crystal & symmetry & theory & result \\
\hline
rocksalt scandium nitride & #225 & PBEsol & unit cell volume (Z = 4) 89.04 Å³ \\
ZrTa6Se2S & P4/nmm & PBE & unit cell volume (20 atoms) 397.8 Å³ \\
MoRh$_{2}$ & #11 & SevenNet-0 (machine-learned potential) & unit cell volume 87.76 Å³; number of atoms in the cell 6 \\
Cd2PbSe2Te & P3m1 & SCAN & unit cell volume 200.6 Å³; number of atoms in the cell 6; volume per atom 33.44 Å³ \\
IrNi2InB & P4/mmm & SOGGA & unit cell volume 62.02 Å³; number of atoms in the cell 5 \\
YSc$_{2}$C$_{2}$ & #164 & HSE06 & unit cell volume 91.58 Å³; number of formula units Z 1 \\
MgBe3S4 & I-42m & HSE06 & unit cell volume (16 atoms) 258.7 Å³ \\
TaNb$_{3}$Zn$_{4}$ & #107 & HSE06 & unit cell volume 271.6 Å³; number of formula units Z 2 \\
ZrPtSe$_{2}$Te$_{2}$ & #6 & rVV10 & unit cell volume 158.0 Å³; number of atoms in the cell 6 \\
LiPd$_{3}$H$_{4}$ & #55 & PBEsol & unit cell volume 134.6 Å³; number of atoms in the cell 16 \\
CaAgCu$_{4}$ & #119 & TM & unit cell volume 176.0 Å³; number of formula units Z 2 \\
TiRh$_{4}$Zn$_{2}$Al & #123 & r2SCAN & unit cell volume (Z = 1) 108.0 Å³; volume per atom 13.50 Å³ \\